Computed values

crystal	symmetry	system	functional	remark	result
HgZn3STe3	P3m1	(10-10) biaxial strain, ε = +2.4%	MACE-MPA-0 (machine-learned potential)	-	softest optical mode frequency at q = 0 (negative if unstable) 25.93 cm-1
(010)-oriented Sc2Te3 surface	C2/m	6.1 Å thin film	PBEsol	-	γ_surf 0.5 J/m^2
La5Si3	I4/mcm	-	vdW-DF2	-	ΔH_f -0.5 eV atom⁻¹
cubic LiBr(100) grown on tetragonal Zn3P2(100), coincidence cell 2	-	-	r²SCAN+rVV10	-	W_sep 0.484 J/m^2; shortest interfacial contact distance 2.58 Å; interfacial dipole -1.16 eV
BeSnP2	I-42d	substitutional lithium impurity at the beryllium site, growth conditions giving the lowest defect formation energy	r²SCAN with HSE06 band edges	-	ΔH_f (E_F = E_VBM + E_g/2) 0.83 eV
Ge2VO6	P21/c	-	r²SCAN+U	-	C11 157 GPa; C12 42.0 GPa; C13 9.1 GPa; C22 137 GPa; C23 45.2 GPa; C33 110 GPa
Cu(O2)F	Pmn21	-	r2SCAN	-	cell volume per atom 10 A^3/atom
Mg14HfZn	Amm2	-	r2SCAN	-	cell volume per atom 22 A^3/atom
Ti2SiWC4	P3m1	-	PBEsol	without LO-TO splitting	highest phonon wavenumber at q = 0 (without LO–TO splitting) 755 cm-1
Ti2Ru3Si	Cmmm	-	r2SCAN	-	plasma frequency 2.36 eV; rms Fermi velocity ⟨v_F²⟩^(1/2) 4.73 ×10⁵ m/s; ρλ 43.9 ×10⁻¹⁶ Ω m²; smallest principal plasma frequency 1.97 eV; Drude plasma energy (maximum over directions) 2.56 eV; best-axis ρλ 37.3 ×10⁻¹⁶ Ω m²
La3Cu2In7	R-3m	-	r2SCAN	-	reflectivity for light of wavelength 450 nm 58 %; reflectivity for light of wavelength 550 nm 60 %; reflectivity for light of wavelength 633 nm 62 %; reflectivity for light of wavelength 650 nm 62 %
ScI2Cl	C2/m	-	r²SCAN+rVV10	-	CB effective mass m_n* within the layers 2.9 m₀; electron effective mass m_n* (density of states) 6.2 m₀; effective density of states at the conduction band edge at room temperature 3.9e+20 per cm³; energy difference between the first and second conduction bands 0.00 eV; m_h* 0.92 m₀; hole effective mass parallel to the layers 1.0 m₀
cubic Lu2O3(110) grown on cubic AlSb(110)	-	-	r²SCAN+rVV10 with HSE06 band edges	-	valence band offset (Lu2O3 relative to AlSb) -3.29 eV; conduction band offset (Lu2O3 relative to AlSb) 0.87 eV
Ag2HgSnTe2S2	C2	substitutional aluminum impurity at the tin site	HSE06	-	trap level E_t − E_v (0/−1) 0.12 eV; trap depth E_c − E_t (0/−1) 0.53 eV
Ba2CuAu6Bi	C2/m	-	r2SCAN	-	Ba-5d N(E_F) per eV per Ba atom 0.40; Cu-3d N(E_F) per eV per Cu atom 0.11; Au-5d N(E_F) per eV per Au atom 0.059; Bi-6s N(E_F) per eV per Bi atom 0.035; Bi-6p N(E_F) per eV per Bi atom 0.59
Pb3SnTe4	P4/mmm	(001) surface, ending in PbTe over SnTe, from the bulk band edges	r²SCAN+rVV10	-	surface ionization potential (IP) 4.0 eV
C14H21NO3Si	P-1	-	r²SCAN+rVV10	-	convex hull distance ΔE_hull 315 meV atom⁻¹; crystal binding energy relative to isolated atoms 4.54 eV atom⁻¹; theoretical density 1.26 g/cm^3
HfV2S4Se2	P-3m1	-	rVV10	-	cell volume per atom 21 A^3/atom
NaBeGaCl4	P21/m	-	r2SCAN	-	principal EFG component V_zz at the Na site 0.46 ×10²¹ V/m²; asymmetry parameter of the electric field gradient at Na 0.65; size of the Na NMR quadrupolar coupling C_Q 1.16 MHz; position of the highest-frequency peak in the sodium NQR spectrum 0.619 MHz; principal EFG component V_zz at the Be site -0.10 ×10²¹ V/m²; asymmetry parameter of the electric field gradient at Be 0.14
Ba6NiPd	P-31c	(10-11) surface, ending in half a plane of Ni over Ba	r2SCAN	-	Δz of surface Ni (positive away from the slab center) -1.44 Å
C6H13HgNO2Se	P21	-	r²SCAN+rVV10	-	convex hull distance ΔE_hull 165 meV atom⁻¹; crystal binding energy relative to isolated atoms 4.04 eV atom⁻¹; theoretical density 2.76 g/cm^3; formation energy per atom including spin-orbit coupling -0.268 eV atom⁻¹
(100)-oriented Li2MgTiO4 surface	I-4m2	6.0 Å thin film	HSEsol	-	theoretical minimum vertical band gap 3.577 eV
IrPtSb4	P21/c	-	r2SCAN	-	Ir-5d N(E_F) per eV per Ir atom 0.44; Pt-5d N(E_F) per eV per Pt atom 0.11; Sb-5s N(E_F) per eV per Sb atom 0.029; Sb-5p N(E_F) per eV per Sb atom 0.63
cinnabar-type HgSe	P3221	Hg on Se's site	r²SCAN+rVV10 with HSE06 band edges	-	ZPL energy for hole capture by the +1 charge state 0.91 eV; Franck-Condon shift d_FC for capture of a hole by a center of charge +1 0.34 eV; mean phonon energy E_ph for capture of a hole by the +1 charge state 11 meV; lower-bound estimate of the Huang–Rhys parameter S for hole trapping in charge state +1 30.1; crossing-point barrier for nonradiative multiphonon hole capture by the center in charge state +1 0.24 eV; emission peak energy for radiative hole capture in charge state +1 0.57 eV
(01-15)-oriented Ga2Al2C surface	R-3m	-	RPBE	-	RPBE ΔE_ads(*O) -0.90 eV
SrZn11Al	C2/m	-	r2SCAN	-	principal EFG component V_zz at the Sr site 1.35 ×10²¹ V/m²; asymmetry parameter of the electric field gradient at Sr 0.24; size of the Sr NMR quadrupolar coupling C_Q 9.95 MHz; position of the highest-frequency peak in the strontium NQR spectrum 1.65 MHz; principal EFG component V_zz at the Al site 0.54 ×10²¹ V/m²; asymmetry parameter of the electric field gradient at Al 0.96
Mg2In2Se4S	P-3m1	-	r²SCAN+rVV10	-	mean force-constant self-term for Mg 67 N/m; mean force-constant self-term for In 154 N/m; mean force-constant self-term for Se 120 N/m; mean force-constant self-term for S 66 N/m
hexagonal Hf(0001) grown on cubic Na2Te(111)	-	-	r²SCAN+rVV10	-	shortest interfacial contact distance 3.00 Å; interfacial dipole 2.87 eV
monoclinic HfO2	P21/c	lithium–scandium complex (Li(i)–Sc(Hf))	r2SCAN	some electrons of Sc_Hf–Li_i(-1) may be the host's own	trap level E_t − E_v (0/−1) 4.87 eV
HfTa5Mn6	Cmmm	-	r2SCAN	-	average Bader volume of Hf 12.9 Å^3; average Bader volume of Ta 14.8 Å^3; average Bader volume of Mn 14.1 Å^3
InCrO3	R-3	(10-11) surface, 8.6 Å film	r²SCAN+rVV10	-	magnetization M 0.4 μB/atom
Ca2Ti7O16	R-3	-	r2SCAN	-	average phonon frequency of the Ca atoms 218 cm-1; average phonon frequency of the Ti atoms 298 cm-1; average phonon frequency of the O atoms 449 cm-1